Bi₂Sb₂Se₃STe₂ in Pm, no. 6, two-dimensional (2D) nanosheet, 2 layers by PBE+D3(BJ) => cleavage energy 0.41 J/m²
Mo2SSe3 in Pmn21, sheet, 2 layers by PET-OMAD-S+D3(BJ) (machine-learned potential) => cleavage energy 0.90 J/m²
1T-tantalum disulphide in P3̄m1, no. 164, two-dimensional (2D) nanosheet, 1 layer by PBE+D3(BJ) => cleavage energy 0.59 J/m²
tetragonal tin(II) oxide, two-dimensional (2D) nanosheet, 3 layers by rev-vdW-DF2 => cleavage energy 0.42 J/m²
WMoTe4 in Pmn21, sheet, 1 layer by r²SCAN+D3(BJ) => cleavage energy 0.41 J/m²
6H-cadmium diiodide in P3m1, no. 156, two-dimensional (2D) nanosheet, 4 layers by LDA => cleavage energy 0.13 J/m²
orthorhombic germanium(II) selenide, two-dimensional (2D) nanosheet, 2 layers by rev-vdW-DF2 (remark: doubtful) => cleavage energy 0.47 J/m²
TaWSe4 in Pmmn, sheet, 1 layer by PBE+D3(BJ) => cleavage energy 0.60 J/m²
InBi₂SbS₆ in Cm, no. 8, two-dimensional (2D) nanosheet, 2 layers by PBE+D3(BJ) => cleavage energy 0.39 J/m²
2H-plumbous iodide in P3̄m1, no. 164, two-dimensional (2D) nanosheet, 2 layers by LDA => cleavage energy 0.17 J/m²
rhombohedral chromic chloride, two-dimensional (2D) nanosheet, 2 layers by vdW-DF-cx => cleavage energy 0.33 J/m²
alpha-germanium(II) sulfide, two-dimensional (2D) nanosheet, 2 layers by rVV10 => cleavage energy 0.53 J/m²
HfO2 in P-3m1, sheet, 2 layers by SevenNet-l3i5+D3(BJ) (machine-learned potential) => cleavage energy 0.38 J/m²
ZrSnSe4 in C2/m, sheet, 2 layers by PBE+D3(BJ) => cleavage energy 0.41 J/m²
Ge₂SSe in P2₁/m, no. 11, two-dimensional (2D) nanosheet, 1 layer by rev-vdW-DF2 => cleavage energy 0.50 J/m²
BN in P-6m2, sheet, 4 layers by LDA => cleavage energy 0.34 J/m²
PbSi₃C₃Sn in R3m, no. 160, two-dimensional (2D) nanosheet, 1 layer by optB88-vdW => cleavage energy 0.46 J/m²
NbSTe in R3m, no. 160, two-dimensional (2D) nanosheet, 2 layers by PBE+D3(BJ) => cleavage energy 0.64 J/m²
1T-stannic selenide, two-dimensional (2D) nanosheet, 3 layers by SevenNet-l3i5+D3(BJ) (machine-learned potential) => cleavage energy 0.34 J/m²
GaS in R-3m, sheet, 1 layer by PET-OMat-S+D3(BJ) (machine-learned potential) => cleavage energy 0.29 J/m²
PbSnO2 in P4/nmm, sheet, 2 layers by PBE+D3(BJ) => cleavage energy 0.56 J/m²
3R-tungsten(IV) sulfide in R3m, no. 160, two-dimensional (2D) nanosheet, 5 layers by PET-MAD-S 1.6+D3(BJ) (machine-learned potential) => cleavage energy 0.54 J/m²
TiHf₂S₆ in C2/m, no. 12, two-dimensional (2D) nanosheet, 1 layer by r²SCAN+D3(BJ) => cleavage energy 0.35 J/m²
InGaS2 in R3m, sheet, 3 layers by PBEsol+D3 => cleavage energy 0.33 J/m²
BiSbSeTe₂ in R3m, no. 160, two-dimensional (2D) nanosheet, 3 layers by PET-OMat-S+D3(BJ) (machine-learned potential) => cleavage energy 0.41 J/m²
MoWS₄ in Pmma, no. 51, two-dimensional (2D) nanosheet, 3 layers by PBE+D3(BJ) => cleavage energy 0.57 J/m²
ReMoS₂Se₂ in Cm, no. 8, two-dimensional (2D) nanosheet, 2 layers by PBE+D3(BJ) => cleavage energy 0.60 J/m²
Hf₃Se₅Te in R3, no. 146, two-dimensional (2D) nanosheet, 1 layer by PBE+D3(BJ) => cleavage energy 0.42 J/m²
zirconium pentatelluride in Cmcm, no. 63, two-dimensional (2D) nanosheet, 1 layer by r²SCAN+D3(BJ) => cleavage energy 0.28 J/m²
NbBiS₂Se₂ in Pm, no. 6, two-dimensional (2D) nanosheet, 3 layers by PBE+D3(BJ) => cleavage energy 0.43 J/m²
HfSSe in P21/m, sheet, 3 layers by r²SCAN+D3(BJ) => cleavage energy 0.34 J/m²
Ga4N3Cl3 in Cm, sheet, 2 layers by MACE-MPA-0+D3(BJ) (machine-learned potential) => cleavage energy 0.33 J/m²